We ran HSE06+SOC on Al$_{0.375}$Ga$_{0.625}$As$_{0.875}$P$_{0.125}$/In$_{0.3125}$Al$_{0.6875}$As$_{0.9375}$P$_{0.0625}$ on a (001) AlAs substrate and found that its conduction-band offset (In$_{0.3125}$Al$_{0.6875}$As$_{0.9375}$P$_{0.0625}$ minus Al$_{0.375}$Ga$_{0.625}$As$_{0.875}$P$_{0.125}$) is -0.125 eV, its valence-band offset (Al$_{0.375}$Ga$_{0.625}$As$_{0.875}$P$_{0.125}$ minus In$_{0.3125}$Al$_{0.6875}$As$_{0.9375}$P$_{0.0625}$) is 0.049 eV, its calculated energy gap of Al$_{0.375}$Ga$_{0.625}$As$_{0.875}$P$_{0.125}$ is 1.870 eV and its calculated energy gap of In$_{0.3125}$Al$_{0.6875}$As$_{0.9375}$P$_{0.0625}$ is 1.794 eV.
We ran HSE06+SOC on InAs/In$_{0.9375}$Al$_{0.0625}$As$_{0.4375}$P$_{0.5625}$ on a (001) InAs substrate and found that its conduction-band offset (In$_{0.9375}$Al$_{0.0625}$As$_{0.4375}$P$_{0.5625}$ minus InAs) is 0.334 eV, its valence-band offset (InAs minus In$_{0.9375}$Al$_{0.0625}$As$_{0.4375}$P$_{0.5625}$) is 0.148 eV, its calculated energy gap of InAs is 0.300 eV and its calculated energy gap of In$_{0.9375}$Al$_{0.0625}$As$_{0.4375}$P$_{0.5625}$ is 0.781 eV.